DFT results

ordered Hf0.8Zr0.2N [I4/m, tetragonal], single niobium impurity atom; PBEsol; heat of solution of Nb on Zr's site: -1.28 eV; heat of solution of Nb on Zr's site at saturation: 0.11 eV; change of volume by one atom of Nb on Zr's site: -2.4 Å³